Simulation summary

Compound	Space group	System	Method	Remark	Result	measured
CuAsS2	Pnma	-	r2SCAN+rVV10	-	vibrational entropy S_vib at T = 50 K 16.0 J/(mol K); vibrational entropy S_vib at T = 100 K 44.4 J/(mol K); vibrational entropy S_vib at T = 200 K 93.6 J/(mol K); vibrational entropy S_vib at T = 298 K 128.4 J/(mol K); vibrational entropy S_vib at T = 600 K 194.8 J/(mol K); vibrational entropy S_vib at T = 1000 K 245.2 J/(mol K)	-
amorphous Ca70La30	-	-	r2SCAN meta-GGA	a learned potential made the glass; some cells are partly ordered	N(EF) 1.3 per eV per atom; bare electronic specific heat coefficient 3.6 ×10⁻⁴ k_B/K per atom	-
AuZr3Hf3Sb2	P-62m, #189	-	r2SCAN meta-GGA	-	E_above_hull 0.0 meV per atom; cohesive energy 5.60 eV atom⁻¹; N(EF) 0.55 per eV per atom; bare linear specific-heat coefficient γb 11.61 mJ/(mol K²); ρ 10.55 g/cm^3; formation energy per atom including spin-orbit coupling -0.660 eV atom⁻¹	-
CuGa5Se8	P-42m	-	r2SCAN meta-GGA	-	vibrational entropy S_vib at T = 50 K 66 J/(mol K); vibrational entropy S_vib at T = 100 K 185 J/(mol K); vibrational entropy S_vib at T = 200 K 374 J/(mol K); vibrational entropy S_vib at T = 298 K 503 J/(mol K); vibrational entropy S_vib at T = 600 K 739 J/(mol K); vibrational entropy S_vib at T = 1000 K 916 J/(mol K)	-
AuNiTe	F-43m, #216	-	PBEsol+DMFT	-	Sommerfeld coefficient γ 4.755 mJ/(mol K²)	-
Pt2NiCo4Ru	R-3m, #166	-	PBEsol+DMFT	-	Sommerfeld coefficient γ 255.12 mJ/(mol K²)	-
In3Rh2Sc3	P-62m, #189	-	PBEsol+DMFT	-	Sommerfeld coefficient γ 16.352 mJ/(mol K²)	-
ZnZr5Sb2	I4/mcm, #140	-	r2SCAN, harmonic	-	upper-to-lower edge frequency ratio of the lowest phonon band gap (r2SCAN, 1 if no gap) 1; zero-point energy EZP from r2SCAN phonons 27.6 meV per atom; vib. entropy (298 K, r2SCAN) 282.4 J/(mol K)	-
Au12Sr	I4/mmm, #139	-	r2SCAN meta-GGA	-	E_above_hull 12 meV per atom; cohesive energy 3.51 eV atom⁻¹; N(EF) 0.22 per eV per atom; bare linear specific-heat coefficient γb 6.9 mJ/(mol K²); ρ 16.12 g/cm^3; formation energy per atom including spin-orbit coupling -0.209 eV atom⁻¹	-
LiAlP2S6	P-31c	-	r2SCAN+rVV10, quasi-harmonic to first order, at constant pressure, with the electrons' part, if any	-	Cp(300 K) from r2SCAN 210 J/(mol K)	-
Au4Pd4Ti	I4/mmm, #139	-	r2SCAN meta-GGA	-	E_above_hull 0.0 meV per atom; cohesive energy 4.22 eV atom⁻¹; N(EF) 0.26 per eV per atom; bare linear specific-heat coefficient γb 5.40 mJ/(mol K²); ρ 14.54 g/cm^3; formation energy per atom including spin-orbit coupling -0.364 eV atom⁻¹	-
NiS2	R-3m, #166	-	PBEsol+DMFT	-	Sommerfeld coefficient γ 4.866 mJ/(mol K²)	-
Sn2Sc2Y2N	I4/mmm, #139	-	r2SCAN meta-GGA	-	E_above_hull 0.0 meV per atom; cohesive energy 5.20 eV atom⁻¹; N(EF) 0.55 per eV per atom; bare linear specific-heat coefficient γb 9.03 mJ/(mol K²); ρ 5.53 g/cm^3; formation energy per atom including spin-orbit coupling -1.258 eV atom⁻¹	-
Ti2Sn	P63/mmc	-	r2SCAN meta-GGA	-	E_above_hull 14 meV per atom; cohesive energy 4.58 eV atom⁻¹; N(EF) 0.26 per eV per atom; bare linear specific-heat coefficient γb 1.83 mJ/(mol K²); ρ 6.52 g/cm^3; formation energy per atom including spin-orbit coupling -0.370 eV atom⁻¹	-
In2Ag8Sc	C2/m, #12	-	r2SCAN meta-GGA	-	E_above_hull 64 meV per atom; cohesive energy 2.97 eV atom⁻¹; N(EF) 0.35 per eV per atom; bare linear specific-heat coefficient γb 9.0 mJ/(mol K²); ρ 9.32 g/cm^3	-
ThPdRbS3	P21/m, #11	-	r2SCAN+rVV10	-	E_above_hull 66 meV per atom; cohesive energy 5.06 eV atom⁻¹; N(EF) 0.13 per eV per atom; bare linear specific-heat coefficient γb 1.80 mJ/(mol K²); ρ 5.22 g/cm^3; formation energy per atom including spin-orbit coupling -1.580 eV atom⁻¹	-
Pd2CaSr3	C2/m, #12	-	r2SCAN+rVV10	-	E_above_hull 27 meV per atom; cohesive energy 3.26 eV atom⁻¹; N(EF) 0.43 per eV per atom; bare linear specific-heat coefficient γb 6.06 mJ/(mol K²); ρ 4.09 g/cm^3	-
Ti3HfC4	Pm-3m, #221	-	PBEsol+DMFT	-	Sommerfeld coefficient γ 2.664 mJ/(mol K²)	-
Ga5Au3Y2	P-4m2, #115	-	r2SCAN meta-GGA	-	E_above_hull 0.0 meV per atom; cohesive energy 3.93 eV atom⁻¹; N(EF) 0.34 per eV per atom; bare linear specific-heat coefficient γb 7.9 mJ/(mol K²); ρ 9.62 g/cm^3; formation energy per atom including spin-orbit coupling -0.680 eV atom⁻¹	-
Zn15Fe	P-6m2, #187	-	r2SCAN meta-GGA	-	E_above_hull 20 meV per atom; cohesive energy 1.66 eV atom⁻¹; N(EF) 0.26 per eV per atom; bare linear specific-heat coefficient γb 9.9 mJ/(mol K²); ρ 7.77 g/cm^3	-
(100) ZnNi4 surface	I4/m, #87	8.3 Å thick layer	PBEsol+DMFT	-	Sommerfeld coefficient γ 81.00 mJ/(mol K²)	-
Au4PdSr	F-43m, #216	-	r2SCAN meta-GGA	-	E_above_hull 98 meV per atom; cohesive energy 3.70 eV atom⁻¹; N(EF) 0.22 per eV per atom; bare linear specific-heat coefficient γb 3.06 mJ/(mol K²); ρ 13.55 g/cm^3; formation energy per atom including spin-orbit coupling -0.440 eV atom⁻¹	-
Au4BaGe2	C2/m, #12	-	r2SCAN meta-GGA	-	E_above_hull 63 meV per atom; cohesive energy 3.72 eV atom⁻¹; N(EF) 0.22 per eV per atom; bare linear specific-heat coefficient γb 3.64 mJ/(mol K²); ρ 11.22 g/cm^3; formation energy per atom including spin-orbit coupling -0.355 eV atom⁻¹	-
Sr2RhO3	Immm	-	r2SCAN, harmonic, at constant volume	-	harmonic phonon specific heat Cph at 298 K using the r2SCAN functional 127.8 J/(mol K)	-
Sn2Mn6CN	P4/mmm, #123	-	r2SCAN meta-GGA	-	E_above_hull 0.0 meV per atom; cohesive energy 4.06 eV atom⁻¹; N(EF) 0.33 per eV per atom; bare linear specific-heat coefficient γb 7.8 mJ/(mol K²); ρ 7.10 g/cm^3; formation energy per atom including spin-orbit coupling -0.229 eV atom⁻¹	-
AgPSe3	C2/m	-	r2SCAN+rVV10	-	vibrational entropy S_vib at T = 50 K 41.0 J/(mol K); vibrational entropy S_vib at T = 100 K 89.0 J/(mol K); vibrational entropy S_vib at T = 200 K 156.0 J/(mol K); vibrational entropy S_vib at T = 298 K 200.5 J/(mol K); vibrational entropy S_vib at T = 600 K 284.0 J/(mol K); vibrational entropy S_vib at T = 1000 K 347.0 J/(mol K)	-
V8ZnMg3O16	C2, #5	-	r2SCAN+U	-	isochoric heat capacity CV at T = 50 K 34 J/(mol K); isochoric heat capacity CV at T = 100 K 148 J/(mol K); isochoric heat capacity CV at T = 200 K 384 J/(mol K); isochoric heat capacity CV at T = 298 K 512 J/(mol K); isochoric heat capacity CV at T = 600 K 644 J/(mol K); isochoric heat capacity CV at T = 1000 K 678 J/(mol K)	-
WV2	Fd-3m	-	r2SCAN meta-GGA	-	minimum optical phonon frequency ω_min at the Γ point (imaginary modes negative) 150.8 cm^-1; directionally averaged linear coefficient of thermal expansion (CTE) at 300 K 5.306 ppm/K; Grüneisen γ(300 K) 1.475; molar heat capacity at constant pressure and 300 K 69.12 J/(mol K); S(298.15 K) 82.98 J/(mol K)	-
RuCo3La2P4	P-4m2, #115	-	r2SCAN meta-GGA	-	E_above_hull 71 meV per atom; cohesive energy 5.16 eV atom⁻¹; N(EF) 0.44 per eV per atom; bare linear specific-heat coefficient γb 10.5 mJ/(mol K²); ρ 7.35 g/cm^3	-
In3CuSc8	P63mc, #186	-	r2SCAN meta-GGA	-	E_above_hull 9 meV per atom; cohesive energy 4.01 eV atom⁻¹; N(EF) 0.74 per eV per atom; bare linear specific-heat coefficient γb 20.9 mJ/(mol K²); ρ 4.78 g/cm^3	-
Sn2Ru3Nb2	R3m, #160	-	r2SCAN meta-GGA	-	vibrational entropy S_vib at T = 50 K 14.0 J/(mol K); vibrational entropy S_vib at T = 100 K 63.0 J/(mol K); vibrational entropy S_vib at T = 200 K 154.7 J/(mol K); vibrational entropy S_vib at T = 298 K 217.7 J/(mol K); vibrational entropy S_vib at T = 600 K 335.3 J/(mol K); vibrational entropy S_vib at T = 1000 K 424.2 J/(mol K)	-
Cu2LuSi2	I4/mmm, #139	-	r2SCAN meta-GGA	-	E_above_hull 0.0 meV per atom; cohesive energy 4.86 eV atom⁻¹; N(EF) 0.19 per eV per atom; bare linear specific-heat coefficient γb 2.25 mJ/(mol K²); ρ 7.92 g/cm^3	Sommerfeld coefficient = 2.3 mJ/(mol K²) (polycrystal, low-temperature specific heat)